Calculated properties

Task: estimate the DFT (r2SCAN) result for neutral $\mathrm{V_{Ru}}$ in intermetallic Hf$_2$RuRh (Fm$\bar{3}$m) (32-atom simulation cell).
Answer: D(E) averaged from about 0.4 eV below to about 0.4 eV above E$_F$ 0.681 states/eV per atom

Task: estimate the r2SCAN+rVV10 result for intermetallic Ba$_2$SrBi$_2$ (P$\bar{3}$m1).
Answer: average Bader charge of Ba 1.21 e, average Bader charge of Sr 1.37 e and average Bader charge of Bi -1.90 e

Task: estimate the r2SCAN+rVV10 result for Na$_2$TeBr$_6$ (R$\bar{3}$).
Answer: single-crystal elastic constant C11 29.9 GPa, single-crystal elastic constant C12 9.7 GPa, single-crystal elastic constant C13 7.5 GPa, single-crystal elastic constant C33 18.8 GPa, single-crystal elastic constant C44 6.3 GPa and single-crystal elastic constant C14 0.0 GPa

Q: What does DFT (r2SCAN) give for the (100) surface of CaMg2Rh (Pnma) (ending in 2 Mg over Rh)?
A: The surface energy is 1.1 J/m^2.

Q: What does DFT (r2SCAN) give for BiPdSnO$_6$ (bismuth palladium tin oxide) (P$\bar{3}$1c)?
A: The mean Bader basin volume V$_{Bader}$ of Bi is 15.8 Å³, the mean Bader basin volume V$_{Bader}$ of Pd is 10.7 Å³, the mean Bader basin volume V$_{Bader}$ of Sn is 10.0 Å³ and the mean Bader basin volume V$_{Bader}$ of O is 12.9 Å³.

Task: estimate the PBEsol+DMFT at 600 K result for Cr$_2$Th$_3$N$_6$ (chromium thorium nitride) (I4/mmm) (double counting: following, bands: pbesol, kelvin: 600).
Answer: share of the density of states projected onto magnetic ions at the poorer gap edge in dynamical mean-field theory (0 if there is no gap or a wide band sets it) 0.00 %

Task: estimate the vdW-DF2 result for intermetallic RuCo$_8$ (I4/mmm).
Answer: magnetic moment per atom 1.4 Bohr magnetons per atom

Task: estimate the DFT (r2SCAN) result for Au2NbAl (P4/mmm).
Answer: mean atomic volume 17 Å3/atom

Q: What does DFT (r2SCAN) give for La3MgCu2 (P4/mmm)?
A: The volume-normalised absorption cross-section of a small spherical particle in water over 400–700 nm is 23 μm²/μm³ and the volume-normalised absorption cross-section of a small spherical particle in water over 700–1350 nm is 6.0 μm²/μm³.

Q: What does DFT (r2SCAN) give for Ho$_4$Ga$_2$AlSi$_2$ (holmium gallium aluminum silicide) (P6$_3$/mmc)?
A: The formation energy from the elements is -0.6 eV/atom.

Q: What does r2SCAN+SOC give for free holes in MgIn$_2$Te$_2$Se$_2$ (C2)?
A: The 900 K Seebeck coefficient when doped to 1e+18 carriers per cubic centimeter is 674 μV/K, the 900 K Seebeck coefficient when doped to 1e+19 carriers per cubic centimeter is 477 μV/K, the 900 K Seebeck coefficient when doped to 1e+20 carriers per cubic centimeter is 288 μV/K and the 900 K Seebeck coefficient when doped to 1e+21 carriers per cubic centimeter is 126 μV/K.

Task: estimate the DFT (LDA) result for Au2GeSiS4 (Fmm2).
Answer: orientationally averaged effective hole mass (harmonic average) 0.483 m₀

Q: What does hybrid DFT (HSE06) give for Ag$_2$HfS$_3$ (silver hafnium sulfide) (C2/m)?
A: The calculated minimum vertical gap between the valence and conduction bands is 2.06 eV, the calculated energy gap including spin-orbit interaction is 2.05 eV and the calculated smallest same-k valence-to-conduction gap with SOC is 2.05 eV.

Task: estimate the DFT (PBEsol) result for Zr$_6$VSb$_2$ (zirconium vanadium antimonide) (P$\bar{6}$2m).
Answer: mean atomic volume 21 Å3/atom

Q: What does r2SCAN+rVV10 give for Gd7RuI12 (R-3)?
A: The Pugh's ductility index (B/G) is 1.62, the longitudinal sound velocity is 2.64 km/s, the transverse sound velocity is 1.53 km/s, the average speed of sound is 1.70 km/s, the Debye characteristic temperature is 152 K and the κ$_{ph}$,min is 0.29 W/mK.

Q: What does r2SCAN+rVV10 give for C$_{30}$H$_{28}$B$_2$N$_2$O$_4$ (P$\bar{1}$)?
A: The single-crystal elastic constant C44 is 6.9 GPa, the single-crystal elastic constant C55 is 8.6 GPa, the single-crystal elastic constant C66 is 6.5 GPa, the single-crystal elastic constant C14 is -0.4 GPa, the single-crystal elastic constant C15 is 2.4 GPa and the single-crystal elastic constant C16 is -3.8 GPa.